Calculated properties

We ran r²SCAN on LiMoN2 (R3m) and found that its incompressibility is 166 GPa.